DFT results

Calculations on BaCaFeN2 (C2/m) with r²SCAN yield a heat of formation of -0.76 eV atom⁻¹.
Calculations on Ca2Al4Se3S5 (P1) with PBEsol yield a heat of formation of -1.34 eV atom⁻¹.